Formula; Space group; Method; Result
MnNi2Si; #123; PET-OMat-S (machine-learned potential); "conventional cell volume 46.77 Å³; number of atoms in the cell 4"
MnSnNi6; #123; DFT-PBEsol; "conventional cell volume 185.8 Å³; number of atoms in the cell 16"
ordered Ga0.8Al0.2P0.4As0.6; #160; SevenNet-0 (machine-learned potential); conventional cell volume (hexagonal axes, 30 atoms) 673.8 Å³
Ba15Sc16Ir4O45; #12; DFT-r2SCAN; "conventional cell volume 2264 Å³; number of atoms in the cell 160"
SnSi4Ge5; #160; GFN1-xTB (tight binding); "conventional cell volume (hexagonal axes) 720.1 Å³; number of formula units Z 3"
TiGe2O6; #5; DFT-PBEsol; conventional cell volume (Z = 2) 274.3 Å³
SrCaF4; #166; PET-MAD-S 1.6 (machine-learned potential); "conventional cell volume (hexagonal axes) 267.5 Å³; number of formula units Z 3"
CsMgI3; #194; DFT-PBEsol; conventional cell volume (Z = 2) 397.6 Å³
Ca3LaCr2O8; #38; PBE+U; "conventional cell volume (28 atoms) 353.1 Å³; volume per atom 12.61 Å³"
YAuPd4; #216; HISS; "conventional cell volume 417.1 Å³; number of formula units Z 4; volume per atom 17.38 Å³"
TiCr6Ge6; #191; DFT-r2SCAN; "conventional cell volume 175.5 Å³; number of formula units Z 1"
CdHfF6; #148; DFT-r2SCAN; conventional cell volume (hexagonal axes, Z = 3) 410.4 Å³